DFT results

| crystal | space group | case | method | remark | result |
|---|---|---|---|---|---|
| WC-type niobium(III) nitride | - | temp. 600 K | r2SCAN meta-GGA | metallic, and in good metals electrons carry most of the heat; by PBEsol, their part is 24 W/(m K) at 300 K; the lattice part leaves out scattering by electrons, so may be too high | a-axis phonon thermal conductivity κ_ph 77 W/(m·K); κ_ph ∥ b 77 W/(m·K); LTC along the c-axis 86 W/(m·K) |
| YAuAgIn | F-43m | - | DFT (PBEsol) | - | lowest zone-center optical phonon frequency (negative if imaginary) 79.36 cm^-1; electron-phonon coupling constant λ 0.468; average distance an electron travels between collisions at 300 K 7.099 nm |